We ran r2SCAN meta-GGA on Sc2Ni2BiSb (Pm) and found that its bulk modulus B is 106 GPa.
We ran r2SCAN meta-GGA on FePd12Pt3 (Im-3m) and found that its bulk modulus B is 199 GPa.
When Co7Fe3 (P4/mmm) is calculated with r2SCAN+rVV10, the bulk modulus B is 211 GPa.
When Ga2MgPd4Sc (R-3m) is calculated with r2SCAN meta-GGA, the bulk modulus B is 137 GPa.
When full-Heusler Co2GaMn is calculated with r2SCAN meta-GGA, the bulk modulus B is 192 GPa.
We ran r2SCAN meta-GGA on Cu3GaY4 (R-3m) and found that its bulk modulus B is 73 GPa.
We ran PET-OMat-S (machine-learned potential) on CrN3TiW (P3m1) and found that its bulk modulus B is 237 GPa.
When NiPt2Zn (P4/mmm) is calculated with r2SCAN meta-GGA, the bulk modulus B is 213 GPa.
When La2O6SnSr (R-3) is calculated with DFT-LDA, the bulk modulus B is 104 GPa.
We ran r2SCAN meta-GGA on GaNZr2 (P6_3/mmc) and found that its bulk modulus B is 156 GPa.
When HfOs (Pm-3m) is calculated with r2SCAN meta-GGA, the bulk modulus B is 237 GPa.
We ran r2SCAN meta-GGA on CrPd5 (P-62m) and found that its bulk modulus B is 170 GPa.
We ran r2SCAN meta-GGA on GaMn6Sn5Zr (P-6m2) and found that its bulk modulus B is 70 GPa.
When HfRb2S3 (Pnma) is calculated with r2SCAN meta-GGA, the bulk modulus B is 26 GPa.
We ran r2SCAN+rVV10 on C8H9N3O2 (P-1) and found that its bulk modulus B is 14 GPa.
We ran r2SCAN+rVV10 on Eu2GaSi (Amm2) and found that its bulk modulus B is 47 GPa.
When CsCl-type BrCs (Pm-3m) is calculated with optB88-vdW, the bulk modulus B is 17 GPa. As measured, it has a bulk modulus of 15.6 GPa (cubic, single crystal, 298 K, from single-crystal elastic constants).
We ran r2SCAN meta-GGA on EuIn4Pt (Cmcm) and found that its bulk modulus B is 67 GPa.
When P3S2SeY6 (C2/m) is calculated with r2SCAN meta-GGA, the bulk modulus B is 90 GPa.
When B4BaOs2Re2 (P-4) is calculated with r2SCAN meta-GGA, the bulk modulus B is 238 GPa.
When WPt (Pmma) is calculated with DFT (PBEsol), the bulk modulus B is 328 GPa.
We ran PET-MAD-S 1.6 (machine-learned potential) on B4As3P (P63mc) and found that its bulk modulus B is 139 GPa.
When NiRhScZn (F-43m) is calculated with r2SCAN meta-GGA, the bulk modulus B is 153 GPa.
We ran r2SCAN meta-GGA on MnIr8 (I4/mmm) and found that its bulk modulus B is 330 GPa.